compound; space group; case; functional; index of refraction of the film at 248 nm; extinction coefficient k of the film at 248 nm
Sr₃InIrO₆; R3̄c; gap: G0W0, wavelength: 248, period: 100, width: 30, height: 150; r²SCAN with the gap of G0W0 from r²SCAN, with independent particles; 2.25; 0.35